* Sc2Ti3Sn4 (P21/c): r2SCAN energy above hull (E$_{hull}$) 0.0 meV atom⁻¹, cohesive energy 4.45 eV per atom, density of states at the Fermi level 0.51 per eV per atom, bare electronic specific heat coefficient γ 10.80 mJ/(mol K²), D$_{calc}$ 6.18 g/cm3, E$_{form}$ (SOC) -0.542 eV per atom
* beta-tin(II) tungstate (SnWO4): r2SCAN heat capacity C$_{v}$ at 50 K 37.8 J/(mol K), heat capacity C$_{v}$ at 100 K 69.6 J/(mol K), heat capacity C$_{v}$ at 200 K 100.8 J/(mol K), heat capacity C$_{v}$ at 298 K 116.4 J/(mol K), heat capacity C$_{v}$ at 600 K 137.4 J/(mol K), heat capacity C$_{v}$ at 1000 K 144.6 J/(mol K)
* double perovskite barium nickel tungstate (Ba2NiWO6): r2SCAN, quasi-harmonic to first order, at constant pressure, with the electrons' part, if any r2SCAN isobaric heat capacity at 300 K 205 J/(mol K)
* orthorhombic yttrium orthoscandate (YScO$_{3}$) (Pnma, orthorhombic): r2SCAN, harmonic, at constant volume C$_{v}$ (r2SCAN, harmonic, T = 298 K) 98.0 J/(mol K)
* CaLaAuCu (F-43m): PET-OMAD-S (machine-learned potential) frequency of the lowest Γ-point optical mode (negative values denote imaginary frequencies) 63.71 cm⁻¹, average linear CTE at 300 K 14.45 ×10⁻⁶ K⁻¹, Grüneisen constant γ at 300 K 1.472, Cp (300 K) 99.56 J/(mol K), entropy at 298.15 K 189.24 J/(mol K)
* orthorhombic ruthenium monoboride (RuB) (Immm, orthorhombic): r2SCAN heat capacity C$_{v}$ at 50 K 3.2 J/(mol K), heat capacity C$_{v}$ at 100 K 13.2 J/(mol K), heat capacity C$_{v}$ at 200 K 28.4 J/(mol K), heat capacity C$_{v}$ at 298 K 36.8 J/(mol K), heat capacity C$_{v}$ at 600 K 45.8 J/(mol K), heat capacity C$_{v}$ at 1000 K 48.4 J/(mol K)
* monoclinic TiCo$_{5}$ (Cm, monoclinic): PBEsol+DMFT Sommerfeld coefficient γ 53.646 mJ/(mol K²)
* trigonal CoPt$_{2}$Cu$_{2}$ (P$\bar{3}$m1, trigonal), on the lattice of CoNi2Cu2: PBEsol+DMFT Sommerfeld coefficient γ 25.850 mJ/(mol K²)
* orthorhombic SmPtGa (Pnma, orthorhombic): r2SCAN (remark: 4f levels left out) energy above hull (E$_{hull}$) 0.0 meV atom⁻¹, density of states at the Fermi level 0.53 per eV per atom, bare electronic specific heat coefficient γ 3.75 mJ/(mol K²), D$_{calc}$ 11.4 g/cm3, E$_{form}$ (SOC) -1.158 eV per atom
* orthorhombic Cu$_{5}$PdS$_{4}$ (Pmmn, orthorhombic): r2SCAN energy above hull (E$_{hull}$) 90 meV atom⁻¹, cohesive energy 3.74 eV per atom, density of states at the Fermi level 0.48 per eV per atom, bare electronic specific heat coefficient γ 11.4 mJ/(mol K²), D$_{calc}$ 5.79 g/cm3
* tetragonal AgNi$_{2}$VS$_{4}$ (P$\bar{4}$2m, tetragonal), +2.4% uniaxial strain along [110], other dimensions held: PBEsol+DMFT Sommerfeld coefficient γ 60.944 mJ/(mol K²)
* Pt-alloyed Ni$_{5}$Al$_{3}$ (Pt site fraction 5/15 on the Ni sublattice): r2SCAN relative formation volume -8.01 %, formation energy relative to the pure elements -0.730 eV/atom, decomposition energy (compound minus competing phases) 0.0030 eV/atom
* A15 Mo$_{3}$Ge (Pm$\bar{3}$n, cubic): PBEsol+DMFT Sommerfeld coefficient γ 5.516 mJ/(mol K²)
* tetragonal CaGeAs (P4/nmm, tetragonal): r2SCAN energy above hull (E$_{hull}$) 111 meV atom⁻¹, cohesive energy 3.70 eV per atom, density of states at the Fermi level 0.26 per eV per atom, bare electronic specific heat coefficient γ 1.83 mJ/(mol K²), D$_{calc}$ 4.28 g/cm3
* ZrTi2O6 (Cm): r2SCAN lattice vibrational entropy at 50 K 8.1 J/(mol K), lattice vibrational entropy at 100 K 34.2 J/(mol K), lattice vibrational entropy at 200 K 99.9 J/(mol K), lattice vibrational entropy at 298 K 159.3 J/(mol K), lattice vibrational entropy at 600 K 290.7 J/(mol K), lattice vibrational entropy at 1000 K 399.6 J/(mol K)
* melt-quenched amorphous ZnO-Ga$_{2}$O$_{3}$-SnO$_{2}$-WO$_{3}$ (molar ratio 49.4:17.6:16.5:16.5): r2SCAN+rVV10 (remark: a learned potential made the glass) S$_{vib}$ at T = 300 K 2.55 k_B per atom, energy of zero-point motion 67.2 meV atom⁻¹